Simulation summary

Ti₂PtPdGe₂ (Pm, monoclinic), neutral Pd_Pt (site 3 of 4), 48-atom simulation cell, with respect to the elemental phases; HSE (remark: doubtful: it includes the strain energy of another functional's geometry); defect formation energy 0.89 eV
Pd₇Cu₄Sn (P3̄m1, trigonal); r²SCAN; resistivity–mean free path product along the worst axis 12.4 ×10⁻¹⁶ Ω m²
HfNbFeSi2 (C2/m); r²SCAN; V/N 14.9 Å³ per atom
MgCdTe₂ (P4̄m2, tetragonal), Teᵢ, at the chemical potential limit most favorable to the defect; r2SCAN+rVV10 with HSE06 band edges; formation energy E_f of the defect with charge +2 for a Fermi level at the top of the valence band 1.13 eV; formation energy E_f of the defect with charge +1 for a Fermi level at the top of the valence band 1.26 eV; formation energy E_f of the defect with charge 0 for a Fermi level at the top of the valence band 1.62 eV; formation energy E_f of the defect with charge -1 for a Fermi level at the top of the valence band 4.38 eV; formation energy E_f of the defect with charge -2 for a Fermi level at the top of the valence band 6.60 eV
LaYAuZn (F-43m); r²SCAN; frequency of the lowest Γ-point optical mode (negative values denote imaginary frequencies) 55.32 cm⁻¹
CeRuCo (Imma, orthorhombic); GGA-PBEsol; heat of formation -0.24 eV/atom
IrPd₂In₄ (I4/mmm, tetragonal); r²SCAN; mean Bader charge on iridium atoms -1.08 e; mean Bader charge on palladium atoms -0.67 e; mean Bader charge on indium atoms 0.60 e
NpCoGe (P1̄, triclinic); r²SCAN; heat of formation -0.47 eV/atom
Heusler Co₂FeSi, +2.25% biaxial strain parallel to (001), zero out-of-plane strain; HSE (remark: without LO-TO splitting); highest Γ-point phonon frequency 298 cm⁻¹
Cs₂BaCeO₄ (P2/m, monoclinic); HSE; calculated band gap 3.57 eV
MoRh2Zn (P4/mmm), (110) surface, 7.9 Å film; r²SCAN; ⟨d_NN⟩ 2.597 Å; extent of the slab's atomic coordinates along the surface normal 6.297 Å; minimum distance between any two atoms 2.545 Å
K₂NaCrCl₆ (Fm3̄m, cubic); r2SCAN+U+rVV10; valence-band separation E_v1 − E_v2 within the VBM spin channel 0.00 eV
1T-CoTe₂, Co 2p3/2 XPS peak; HSE; binding energy E_B (E_F = 0) 776.08 eV
CuRu₂(P₂O₇)₂ (P1̄, triclinic); r²SCAN; elastic stiffness C45 -22.5 GPa; elastic stiffness C46 -6.3 GPa; elastic stiffness C56 14.6 GPa
GeHTe (P1̄, triclinic); r2SCAN+rVV10 shifted to the HSE06 gap; calculated excess of the optical onset over the energy gap 0.27 eV; E_onset (direct absorption, α = 10/μm) 1.10 eV; optical absorption coefficient for vertical transitions at a wavelength of 589 nm 29 per μm; ideal solar cell efficiency for a 0.5 μm thick absorber with direct absorption only 7.2 %
Ba₂DyNbO₆ (Fm3̄m, cubic), electrons as charge carriers; HSE; S at carrier concentration 1e+18 cm⁻³ and T = 300 K -658 uV/K; S at carrier concentration 1e+19 cm⁻³ and T = 300 K -460 uV/K; S at carrier concentration 1e+20 cm⁻³ and T = 300 K -265 uV/K; S at carrier concentration 1e+21 cm⁻³ and T = 300 K -87 uV/K